DFT results

## fcc Al
r2SCAN meta-GGA results
unit cell volume (4 atoms): 63.79 Å³

## tetragonal Ni₃Pd₃Mn₂ in P4mm
PET-OMat-S (machine-learned potential) results
volume of the unit cell (Z = 1): 105.8 Å³

## InPbBi in P-6m2
r2SCAN meta-GGA results
volume of the unit cell: 92.64 Å³
number of formula units Z: 1

## tetragonal Hg₂SSe in P-4m2
r2SCAN+D3(BJ)-ATM results
unit-cell volume: 109.7 Å³
number of formula units Z: 1

## orthorhombic GaCu₂BS₄ in Ama2
PET-MAD-S 1.6 (machine-learned potential) results
unit cell volume: 523.2 Å³
number of atoms in the cell: 32

## monoclinic V₂Cs₅S₆ in C2/c
r2SCAN+rVV10 results
unit cell volume: 1876 Å³
number of atoms in the cell: 52

## triclinic TaP₂ in P-1
DFT (PBEsol) results
conventional cell volume: 93.47 Å³
number of atoms in the cell: 6

## rhombohedral In₅P₂AsSb₂ in R3m
DFT (PBEsol) results
volume of the unit cell (hexagonal axes): 885.4 Å³
number of formula units Z: 3
volume per atom: 29.51 Å³

## tetragonal PbF₂ in P4/nmm
PET-OMAD-S (machine-learned potential) results
unit cell volume: 92.54 Å³
number of formula units Z: 2

## monoclinic PbSe₂O₆ in P2₁/c
r2SCAN meta-GGA results
cell volume: 291.1 Å³
number of formula units Z: 2

## LaMn2TaO6 in P42/n
r2SCAN meta-GGA results
conventional cell volume: 493.2 Å³
number of atoms in the cell: 40

## monoclinic PbSnGe₂S₄ in Pm
rVV10 results
unit-cell volume (8 atoms): 193.5 Å³